- Sn2NiSc3 (Pnma, no. 62): r2SCAN+rVV10, from the optical spectrum free-carrier plasma energy 1.47 eV